Computed values

crystal & symmetry & method & remark & result \\
\hline
Sr3P2 & P-3m1 & PET-MAD-S 1.6 (machine-learned potential) & doubtful: it relaxed to a cell whose proportions differ from the given one's by over 8% & unit cell volume 156.0 Å³; number of atoms in the cell 5 \\
Nb3VSi2Sn2 & P-6m2 & DFT (PBEsol) & - & unit cell volume 289.5 Å³; number of atoms in the cell 16; volume per atom 18.09 Å³ \\
hexagonal Y3Ta2Si3 & P63/mcm & r2SCAN meta-GGA & - & unit cell volume (Z = 2) 321.6 Å³; volume per atom 20.10 Å³ \\
Cs2CaSnO4 & Pca21 & r2SCAN meta-GGA & - & unit cell volume (Z = 8) 1421 Å³; volume per atom 22.20 Å³ \\
cubic Tl2PbO4 & Fd-3m & r2SCAN meta-GGA & - & unit cell volume 931.3 Å³; number of atoms in the cell 56; volume per atom 16.63 Å³ \\
rhombohedral CrB2 & R-3m & PET-OMat-S (machine-learned potential) & - & unit cell volume (hexagonal axes) 141.4 Å³; number of atoms in the cell 18 \\
Na3LiTa2Nb2O12 & Cm & DFT (PBE) & - & unit cell volume 656.1 Å³; number of formula units Z 2; volume per atom 16.40 Å³ \\
Ba6ThO8 & Fm-3m & r2SCAN meta-GGA & - & unit cell volume (60 atoms) 1328 Å³ \\
monoclinic Ba4Cu8TeSe7 & Pm & MACE-MPA-0 (machine-learned potential) & - & unit cell volume 460.5 Å³; number of formula units Z 1 \\
B2 NiGa & Pm-3m & DFT (PBEsol) & - & unit cell volume (2 atoms) 23.72 Å³ \\
Ta3Ru & P4/mmm & DFT (PBEsol) & - & unit cell volume 66.01 Å³; number of formula units Z 1; volume per atom 16.50 Å³ \\
MoNi4 & R-3m & EAM (force field) & - & unit cell volume (hexagonal axes) 181.5 Å³; number of formula units Z 3; volume per atom 12.10 Å³ \\